Computed values

Compound  Space group  Case  Method  Surface energy [J/m2]
hexagonal YScO3 (yttrium scandate)  P6_3/mmc, hexagonal  (10-10) surface, ScO2 termination above Y2O2  DFT (r2SCAN)  1.25
monoclinic Y6SiTe3S2(010) slab  C2/m, monoclinic  12.2 Å film  DFT (PBEsol)  0.94
tetragonal TaKN2(100) slab  I-42d, tetragonal  -  DFT (r2SCAN)  1.75
rhombohedral Ti4C3O(01-15) slab  R-3m, rhombohedral  -  DFT (r2SCAN)  1.91